{"formula": "FePt5 (010)", "sg": "Cmmm", "case": "terminated by 2 Pt over FePt", "xc": "DFT-r2SCAN", "work function Φ [eV]": 5.36}
{"formula": "SnO", "sg": "Pca21", "xc": "r²SCAN and r²SCAN+rVV10", "remark": "signs depend on the cell's orientation", "electro-optic tensor element r23 [pm/V]": -1.50, "electro-optic tensor element r33 [pm/V]": -1.46, "electro-optic tensor element r13 [pm/V]": -0.80, "electro-optic tensor element r42 [pm/V]": -0.36, "electro-optic tensor element r51 [pm/V]": -0.28}